Q: What does r2SCAN+rVV10 give for tetragonal Ba4Sb2O(001) covered by ferroelectric orthorhombic ZrO2(100)?
A: The work of separation is 0.91 J/m², the shortest distance across is 2.71 Å and the interface dipole is 1.22 eV.

Task: estimate the r2SCAN result for the tetragonal BaLaMgRuO6 (100) surface [#82] (outermost layer half a plane of O, subsurface half a plane of O and BaLaMgRuO2, from the bulk band edges).
Answer: surface ionization energy 5.55 eV

Task: estimate the HSE06 result for orthorhombic NbCo5 [#65] (remark: doubtful: the cell isn't fully relaxed).
Answer: volume 12.7 Å³/atom

Task: estimate the r2SCAN+rVV10 result for the (110) surface of MgHg2CdTe4 [I-42m] (ending in MgCdTe2 over Hg2Te2, from the bulk band edges).
Answer: surface ionization energy 5.32 eV

Task: estimate the r2SCAN+rVV10 result for monoclinic Rb2UPu2S6 [#12].
Answer: electron mass (along a) 5.1 m_e and electron mass (along b) 9.4 m_e

Q: What does r2SCAN give for the (010) surface of MgZnS2 [Pmc21] (ending in ZnS over MgS, from the bulk band edges)?
A: The surface electron affinity is 3.63 eV.

Q: What does DD-RSH-CAM give for Bi_Zn in rhombohedral ZnInGaO4 [#160] (remark: further charges may be stable)?
A: The transition level above valence band (+3/+2) is 1.70 eV, the transition level below conduction band (+3/+2) is 2.77 eV, the transition level above valence band (+2/+1) is 2.16 eV, the transition level below conduction band (+2/+1) is 2.30 eV, the transition level above valence band (+1/0) is 4.44 eV and the transition level below conduction band (+1/0) is 0.03 eV.

Task: estimate the r2SCAN result for orthorhombic Cu4AuGa2 [#71].
Answer: mean Bader basin volume (Cu) 11.9 Å³, mean Bader basin volume (Au) 20.6 Å³ and mean Bader basin volume (Ga) 13.8 Å³

Q: What does r2SCAN+rVV10 give for tetragonal Sr2MgAg3Sb4 [#115]?
A: The states at the Fermi level is 0.11 per eV per atom.

Task: estimate the r2SCAN result for Ru-99 Mossbauer data on cubic RuIrGaGe [#216].
Answer: isomer shift against Ru metal (Ru) -0.70 mm/s and quadrupole coupling (Ru) 0.00 mm/s

Q: What does r2SCAN+U give for tetragonal MgMnInO4 [#91] (at 600 K)?
A: The lattice thermal conductivity within one 100 nm grain (a) is 3.7 W/(m K), the lattice thermal conductivity within one 100 nm grain (b) is 3.7 W/(m K) and the lattice thermal conductivity within one 100 nm grain (c) is 2.9 W/(m K).

Q: What does r2SCAN with hybrid band edges give for an amorphous Ta0.7Sc0.3O1.6N0.4/4H-SiC stack (remark: a learned potential made the glass; this method failed a lab check: barrier for electrons)?
A: The electron barrier is 0.0130 eV.

Q: What does r2SCAN with HSE06 band edges give for Mg on Ga's site in CuPt-ordered Ga2AsP [R3m] (site 3a at 0 0 0.5, in the growth that favours it most)?
A: The formation energy with Fermi level at valence band top (charge 0) is 1.02 eV and the formation energy with Fermi level at valence band top (charge -1) is 1.06 eV.

Q: What does HSE06 give for CB electrons in double perovskite Ba2HoNbO6?
A: The highest power factor over relaxation time (300 K) is 37 ×10¹⁰ W/(m K² s), the highest power factor over relaxation time (600 K) is 75 ×10¹⁰ W/(m K² s) and the highest power factor over relaxation time (900 K) is 110 ×10¹⁰ W/(m K² s).

Q: What does r2SCAN shifted to the HSE06 gap give for PbTeO4 [C2/c]?
A: The refractive index at long wavelengths is 2.19, the electronic permittivity is 4.81, the refractive index at 589 nm is 2.27, the birefringence at long wavelengths is 0.071, the birefringence at 589 nm is 0.075 and the Abbe number is 19.

Q: What does r2SCAN+rVV10 give for amorphous Si54Al46 oxide (remark: a learned potential made the glass)?
A: The harmonic heat capacity (100 K) is 0.253 J/(g K), the harmonic heat capacity (150 K) is 0.412 J/(g K), the harmonic heat capacity (200 K) is 0.549 J/(g K), the harmonic heat capacity (250 K) is 0.664 J/(g K), the harmonic heat capacity (300 K) is 0.758 J/(g K) and the harmonic heat capacity (400 K) is 0.898 J/(g K).

Task: estimate the PBEsol result for the (110) surface of V5Sb4 [I4/m] (6.9 Å film).
Answer: surface energy 0.65 J/m2

Q: What does r2SCAN give for Ba2B4Se13 [P21/c]?
A: The energy above hull is 0.0 meV/atom, the cohesive energy is 3.92 eV/atom and the density is 4.61 g/cm³.

Task: estimate the PET-OMat-S (machine-learned potential) result for orthorhombic SnGe6Se5Te2 [#44].
Answer: formation energy -0.20 eV/atom

Task: estimate the PBEsol+DMFT result for tetragonal MoGeO4 [#113].
Answer: largest lasting moment of a d shell in the paramagnet 1.664 μB and largest instantaneous moment of a d shell 2.137 μB

Task: estimate the r2SCAN result for the orthorhombic TaNb4C5 (010) surface [#71].
Answer: surface energy 1.59 J/m2

Q: What does r2SCAN give for monoclinic Ta2W3Mo2 [#12]?
A: The states at Fermi level with spin-orbit coupling is 0.43 per eV per atom.

Q: What does r2SCAN give for orthorhombic MgZr3N [#63]?
A: The density is 5.55 g/cm³, the energy above competing phases is 33 meV/atom, the cohesive energy is 5.52 eV/atom and the states at Fermi level is 0.47 per eV per atom.

Q: What does HISS give for CeSc2In3 [P4/mmm]?
A: The density of states within about 0.2 eV of the Fermi level is 0.736 states/eV per atom.

Q: What does vdW-DF3-opt2 give for half-Heusler TiCoSb?
A: The isotropic shear modulus is 77.2 GPa, the isotropic Young's modulus is 197 GPa, the isotropic Poisson's ratio is 0.279, the elastic constant C11 is 271 GPa, the elastic constant C12 is 88.2 GPa and the elastic constant C13 is 88.2 GPa.
In experiments on TiCoSb (F-43m), the Young's modulus is 196 GPa (half-Heusler, polycrystal, spark plasma sintered, PEM).

Q: What does r2SCAN give for CaSbN [P21/m]?
A: The lattice constant a is 4.947 Å, the lattice constant b is 4.336 Å, the lattice constant c is 5.802 Å, the density is 4.695 g/cm³, the mean distance to the nearest neighbour is 2.146 Å and the mean distance from Ca to its 4 nearest neighbours is 2.445 Å.

Q: What does r2SCAN, from the Fermi surface give for hexagonal BaNi3Ge2 [#194]?
A: The mean plasma frequency is 4.46 eV.

Task: estimate the PBEsol result for tetragonal CrPt3 [#139] (spins parallel).
Answer: density of states within about 0.4 eV of the Fermi level 1.089 states/eV per atom, spin polarisation near the Fermi level 44.20 % and largest spin moment on one atom 2.195 μB
Experiment gives CrPt3 (Pm-3m) an ordered moment of 2.22 μB (for Cr, 300 K, ordered alloy).

Task: estimate the r2SCAN+U result for monoclinic MgNi2(SeO3)2Cl2 [#12].
Answer: electron mass (at 21° from the normal to the ab plane) 9.4 m_e, electron mass (at 6° from [10−1]) 24 m_e and electron mass (along b) 36 m_e

Q: What does r2SCAN give for the trigonal SrZn2F6 (11-20) surface [#162] (outermost layer 2 F, subsurface F)?
A: The surface energy is 0.63 J/m2.

Q: What does r2SCAN+D4 give for W26S53 [P1]?
A: The density is 7.13 g/cm³ and the energy above competing phases is 30 meV/atom.

Q: What does HSE06 with spin–orbit coupling give for InAs/In0.75Al0.25As0.5625Sb0.4375 on GaSb(001)?
A: The electron barrier from the first layer into the second is 0.524 eV, the hole barrier from the first layer into the second is -0.257 eV, the computed first layer's gap is 0.263 eV and the computed second layer's gap is 0.530 eV.